DFT results

Compound  Symmetry  Functional  Result
hexagonal In$_{2}$PtRhTi$_{2}$  #187  SevenNet-l3i5 (machine-learned potential)  volume of the conventional unit cell 104.7 Å³; number of formula units Z 1
Ga2MoO6  P2/c  r2SCAN+rVV10  volume of the conventional unit cell (72 atoms) 798.5 Å³
hexagonal Li$_{6}$AsBi  #187  HSE12s  volume of the conventional unit cell (8 atoms) 145.9 Å³
HfVBr6  P-31m  r2SCAN+U+rVV10  volume of the conventional unit cell (Z = 1) 240.2 Å³
RbCr2F7  Pmc21  r2SCAN+U  volume of the conventional unit cell 275.8 Å³; number of formula units Z 2
tetragonal YAgTe$_{2}$  #113  r²SCAN  volume of the conventional unit cell (Z = 2) 239.4 Å³; volume per atom 29.92 Å³
tetragonal AlTi  #141  r²SCAN  volume of the conventional unit cell (8 atoms) 129.7 Å³
SbO(AsO4)  Pnma  r2SCAN+rVV10  volume of the conventional unit cell 362.6 Å³; number of atoms in the cell 28; volume per atom 12.95 Å³